We ran r2SCAN on I1 Na1 O6 Pb2 (P21/c, monoclinic) and found that its distance to the convex hull is 0.0 meV/atom, its cohesive energy Ec is 3.57 eV per atom, its ρ_calc is 7.77 g/cm3 and its formation energy per atom including spin-orbit coupling is -0.992 eV per atom. We ran r2SCAN+rVV10 on C15H11NO3S (P-1, triclinic) and found that its distance to the convex hull is 243 meV/atom, its cohesive energy Ec is 5.23 eV per atom and its ρ_calc is 1.48 g/cm3.